Calculated properties

| formula | space group | functional | remark | ratio of bulk modulus to shear modulus | compressional wave velocity [km s⁻¹] | S-wave velocity VS [km s⁻¹] | mean sound velocity vm [km s⁻¹] | Debye temperature θD [K] | lower limit of lattice thermal conductivity [W/(m K)] |
|---|---|---|---|---|---|---|---|---|---|
| Ru5 Si3 | P6₃/mcm | DFT (r2SCAN) | metallic, and in good metals electrons carry most of the heat | 2.23 | 6.61 | 3.51 | 3.92 | 494 | 1.4 |
| N2 Ti1 V1 | P4/mmm | DFT (r2SCAN) | metallic, and in good metals electrons carry most of the heat | 1.44 | 9.80 | 5.89 | 6.52 | 923 | 2.7 |
| Bi2 Hf1 Mg1 Pd2 | I-42d | DFT (r2SCAN) | metallic, and in good metals electrons carry most of the heat | 2.59 | 3.76 | 1.90 | 2.13 | 224 | 0.53 |
| Ge1 Ni1 Ta1 | Pnma | DFT (r2SCAN) | metallic, and in good metals electrons carry most of the heat | 2.63 | 5.16 | 2.59 | 2.91 | 359 | 0.99 |
| Zr2Rh2In3 | C2/m | DFT (r2SCAN) | metallic, and in good metals electrons carry most of the heat | 2.91 | 4.29 | 2.09 | 2.34 | 258 | 0.64 |
| RuRh5Pt2 | I4/mmm | DFT (r2SCAN) | metallic, and in good metals electrons carry most of the heat | 1.92 | 5.71 | 3.17 | 3.53 | 435 | 1.1 |
| Be3 Cd4 O12 S1 Si3 | P-43n | DFT (r2SCAN) | - | 2.77 | 6.52 | 3.22 | 3.61 | 455 | 1.3 |
| Tl₂CrO₄ (thallium chromate) | Pnma | DFT (r2SCAN) | - | 3.11 | 2.33 | 1.10 | 1.24 | 141 | 0.37 |
| Co1 Ni2 Sc8 | C2/m | DFT (r2SCAN) | metallic, and in good metals electrons carry most of the heat | 2.25 | 5.29 | 2.79 | 3.12 | 346 | 0.84 |
| Al1 Ba3 P3 | Pnma | r2SCAN+rVV10 | - | 1.73 | 3.99 | 2.28 | 2.53 | 243 | 0.49 |
| Y5Ga2Al | I4/mcm | DFT (r2SCAN) | metallic, and in good metals electrons carry most of the heat | 1.58 | 4.84 | 2.83 | 3.14 | 314 | 0.66 |
| Ag1 Ba2 Ir1 O6 | Fm-3m | DFT (r2SCAN) | metallic, and in good metals electrons carry most of the heat | 2.95 | 4.42 | 2.14 | 2.40 | 294 | 0.82 |
| C1 Fe3 Sc1 | Pm-3m | DFT (r2SCAN) | metallic, and in good metals electrons carry most of the heat | 1.69 | 5.64 | 3.24 | 3.60 | 469 | 1.3 |
| SnBr₂ (tin(II) bromide) | P6₃/m | r2SCAN+rVV10 | - | 1.53 | 2.44 | 1.44 | 1.60 | 150 | 0.30 |
| Cr3 F8 In2 | P-1 | r2SCAN+U+rVV10 | - | 1.79 | 2.68 | 1.51 | 1.68 | 196 | 0.48 |
| Ni4 Sb2 Sr1 | R-3m | DFT (r2SCAN) | metallic, and in good metals electrons carry most of the heat | 3.58 | 4.14 | 1.87 | 2.11 | 240 | 0.64 |